PBE+U run on TlCoO2 in Pna21 finished: total spin moment per formula unit = 0.00 μB
DFT (r2SCAN) run on GePdSn in #31 finished: magnetic moment = 0.00 μB per formula unit